At the r2SCAN meta-GGA level, YCu6In6 (No. 71) shows a ħω_p of 5.19 eV, a root-mean-square Fermi velocity of 9.03 ×10⁵ m/s, a product of resistivity and mean free path of 17.1 ×10⁻¹⁶ Ω m², a lowest plasma frequency ωp of 4.80 eV, a plasma frequency along the direction where it is highest of 5.82 eV and a ρλ product along the best axis of 13.4 ×10⁻¹⁶ Ω m².
According to r2SCAN meta-GGA, Ba6Au5P (No. 71) has a ħω_p of 2.69 eV, a root-mean-square Fermi velocity of 3.57 ×10⁵ m/s, a product of resistivity and mean free path of 26.6 ×10⁻¹⁶ Ω m², a lowest plasma frequency ωp of 2.53 eV, a plasma frequency along the direction where it is highest of 2.98 eV and a ρλ product along the best axis of 21.8 ×10⁻¹⁶ Ω m².
At the r2SCAN meta-GGA level, Yb2Ga (No. 62) shows a ħω_p of 1.56 eV, a root-mean-square Fermi velocity of 1.23 ×10⁵ m/s, a product of resistivity and mean free path of 28.1 ×10⁻¹⁶ Ω m², a lowest plasma frequency ωp of 1.30 eV, a plasma frequency along the direction where it is highest of 1.87 eV and a ρλ product along the best axis of 20.6 ×10⁻¹⁶ Ω m².
At the r2SCAN meta-GGA level, Y3Pd2Ga9 (No. 71) shows a ħω_p of 2.83 eV, a root-mean-square Fermi velocity of 5.46 ×10⁵ m/s, a product of resistivity and mean free path of 36.8 ×10⁻¹⁶ Ω m², a lowest plasma frequency ωp of 2.63 eV, a plasma frequency along the direction where it is highest of 3.12 eV and a ρλ product along the best axis of 30.3 ×10⁻¹⁶ Ω m².
According to r2SCAN meta-GGA, Sc4RhAl (No. 216) has a ħω_p of 1.03 eV, a root-mean-square Fermi velocity of 1.06 ×10⁵ m/s and a product of resistivity and mean free path of 57.5 ×10⁻¹⁶ Ω m².
At the r2SCAN+rVV10 level, K8SrTe6 (No. 121) shows a ħω_p of 2.23 eV, a root-mean-square Fermi velocity of 4.21 ×10⁵ m/s, a product of resistivity and mean free path of 112 ×10⁻¹⁶ Ω m², a lowest plasma frequency ωp of 0.34 eV, a plasma frequency along the direction where it is highest of 3.83 eV and a ρλ product along the best axis of 48.1 ×10⁻¹⁶ Ω m².
At the r2SCAN meta-GGA level, La8RuIrPd2 (P2/m) shows a ħω_p of 2.40 eV, a root-mean-square Fermi velocity of 2.94 ×10⁵ m/s, a product of resistivity and mean free path of 26.8 ×10⁻¹⁶ Ω m², a lowest plasma frequency ωp of 2.10 eV, a plasma frequency along the direction where it is highest of 2.87 eV and a ρλ product along the best axis of 18.8 ×10⁻¹⁶ Ω m².
At the r2SCAN meta-GGA level, Ag2Zn5Ga4 (No. 12) shows a ħω_p of 6.19 eV, a root-mean-square Fermi velocity of 9.17 ×10⁵ m/s, a product of resistivity and mean free path of 12.6 ×10⁻¹⁶ Ω m², a lowest plasma frequency ωp of 5.07 eV, a plasma frequency along the direction where it is highest of 7.34 eV and a ρλ product along the best axis of 9.23 ×10⁻¹⁶ Ω m².
According to r2SCAN meta-GGA, CoNiRhPt (I-4m2) has a ħω_p of 6.60 eV, a root-mean-square Fermi velocity of 5.63 ×10⁵ m/s, a product of resistivity and mean free path of 7.24 ×10⁻¹⁶ Ω m², a lowest plasma frequency ωp of 6.58 eV, a plasma frequency along the direction where it is highest of 6.65 eV and a ρλ product along the best axis of 7.13 ×10⁻¹⁶ Ω m².
According to r2SCAN meta-GGA, Pt2AgGa2 (No. 127) has a ħω_p of 5.47 eV, a root-mean-square Fermi velocity of 9.33 ×10⁵ m/s, a product of resistivity and mean free path of 16.8 ×10⁻¹⁶ Ω m², a lowest plasma frequency ωp of 4.99 eV, a plasma frequency along the direction where it is highest of 5.70 eV and a ρλ product along the best axis of 15.7 ×10⁻¹⁶ Ω m².
According to r2SCAN meta-GGA, PdCrTeO6 (No. 102) has a ħω_p of 2.11 eV, a root-mean-square Fermi velocity of 3.59 ×10⁵ m/s, a product of resistivity and mean free path of 41.2 ×10⁻¹⁶ Ω m², a lowest plasma frequency ωp of 0.15 eV, a plasma frequency along the direction where it is highest of 2.58 eV and a ρλ product along the best axis of 27.5 ×10⁻¹⁶ Ω m².
At the r2SCAN meta-GGA level, Y6GaSe5 (C2/m) shows a ħω_p of 4.15 eV, a root-mean-square Fermi velocity of 6.77 ×10⁵ m/s, a product of resistivity and mean free path of 19.8 ×10⁻¹⁶ Ω m², a lowest plasma frequency ωp of 4.08 eV, a plasma frequency along the direction where it is highest of 4.24 eV and a ρλ product along the best axis of 19.2 ×10⁻¹⁶ Ω m².
According to r2SCAN meta-GGA, Hf2Pd3 (No. 63) has a ħω_p of 3.89 eV, a root-mean-square Fermi velocity of 4.63 ×10⁵ m/s, a product of resistivity and mean free path of 16.1 ×10⁻¹⁶ Ω m², a lowest plasma frequency ωp of 3.29 eV, a plasma frequency along the direction where it is highest of 4.16 eV and a ρλ product along the best axis of 13.7 ×10⁻¹⁶ Ω m².
According to r2SCAN meta-GGA, SrIrAl3 (Imma) has a ħω_p of 1.91 eV, a root-mean-square Fermi velocity of 3.37 ×10⁵ m/s, a product of resistivity and mean free path of 47.1 ×10⁻¹⁶ Ω m², a lowest plasma frequency ωp of 1.67 eV, a plasma frequency along the direction where it is highest of 2.05 eV and a ρλ product along the best axis of 40.0 ×10⁻¹⁶ Ω m².
At the r2SCAN meta-GGA level, ScNb4S8 (No. 194) shows a ħω_p of 1.91 eV, a root-mean-square Fermi velocity of 2.64 ×10⁵ m/s, a product of resistivity and mean free path of 38.3 ×10⁻¹⁶ Ω m², a lowest plasma frequency ωp of 0.79 eV, a plasma frequency along the direction where it is highest of 2.27 eV and a ρλ product along the best axis of 27.9 ×10⁻¹⁶ Ω m².
According to r2SCAN meta-GGA, Zr2Ir3Ga9 (Cmcm) has a ħω_p of 1.47 eV, a root-mean-square Fermi velocity of 3.09 ×10⁵ m/s, a product of resistivity and mean free path of 82.0 ×10⁻¹⁶ Ω m², a lowest plasma frequency ωp of 1.37 eV, a plasma frequency along the direction where it is highest of 1.60 eV and a ρλ product along the best axis of 69.3 ×10⁻¹⁶ Ω m².
At the r2SCAN meta-GGA level, TaPt9Al2 (No. 123) shows a ħω_p of 2.89 eV, a root-mean-square Fermi velocity of 3.46 ×10⁵ m/s, a product of resistivity and mean free path of 22.3 ×10⁻¹⁶ Ω m², a lowest plasma frequency ωp of 2.85 eV, a plasma frequency along the direction where it is highest of 2.96 eV and a ρλ product along the best axis of 22.1 ×10⁻¹⁶ Ω m².
At the r2SCAN meta-GGA level, Mg2Au2Zn (P4/mbm) shows a ħω_p of 7.68 eV, a root-mean-square Fermi velocity of 11.7 ×10⁵ m/s, a product of resistivity and mean free path of 10.4 ×10⁻¹⁶ Ω m², a lowest plasma frequency ωp of 7.67 eV, a plasma frequency along the direction where it is highest of 7.69 eV and a ρλ product along the best axis of 9.77 ×10⁻¹⁶ Ω m².
At the r2SCAN+rVV10 level, Y5Sb4 (No. 193) shows a ħω_p of 2.40 eV, a root-mean-square Fermi velocity of 2.82 ×10⁵ m/s, a product of resistivity and mean free path of 28.5 ×10⁻¹⁶ Ω m², a lowest plasma frequency ωp of 2.00 eV, a plasma frequency along the direction where it is highest of 3.04 eV and a ρλ product along the best axis of 18.0 ×10⁻¹⁶ Ω m².
According to r2SCAN meta-GGA, Zr8Ni21 (No. 2) has a ħω_p of 1.69 eV, a root-mean-square Fermi velocity of 1.45 ×10⁵ m/s, a product of resistivity and mean free path of 27.3 ×10⁻¹⁶ Ω m², a lowest plasma frequency ωp of 1.52 eV, a plasma frequency along the direction where it is highest of 1.80 eV and a ρλ product along the best axis of 24.3 ×10⁻¹⁶ Ω m².
At the r2SCAN meta-GGA level, Y2IrPd3Ge4 (P-4m2) shows a ħω_p of 4.61 eV, a root-mean-square Fermi velocity of 5.50 ×10⁵ m/s, a product of resistivity and mean free path of 13.4 ×10⁻¹⁶ Ω m², a lowest plasma frequency ωp of 4.18 eV, a plasma frequency along the direction where it is highest of 4.81 eV and a ρλ product along the best axis of 12.1 ×10⁻¹⁶ Ω m².
According to r2SCAN meta-GGA, AuZr4S8 (No. 216) has a ħω_p of 2.22 eV, a root-mean-square Fermi velocity of 3.78 ×10⁵ m/s and a product of resistivity and mean free path of 38.7 ×10⁻¹⁶ Ω m².
At the r2SCAN meta-GGA level, BaFeRuAs2 (No. 119) shows a ħω_p of 1.76 eV, a root-mean-square Fermi velocity of 3.57 ×10⁵ m/s, a product of resistivity and mean free path of 59.8 ×10⁻¹⁶ Ω m², a lowest plasma frequency ωp of 1.60 eV, a plasma frequency along the direction where it is highest of 1.84 eV and a ρλ product along the best axis of 50.7 ×10⁻¹⁶ Ω m².
According to r2SCAN+rVV10, La5PdSe4 (I4/mmm) has a ħω_p of 3.11 eV, a root-mean-square Fermi velocity of 4.09 ×10⁵ m/s, a product of resistivity and mean free path of 23.5 ×10⁻¹⁶ Ω m², a lowest plasma frequency ωp of 1.65 eV, a plasma frequency along the direction where it is highest of 3.63 eV and a ρλ product along the best axis of 18.2 ×10⁻¹⁶ Ω m².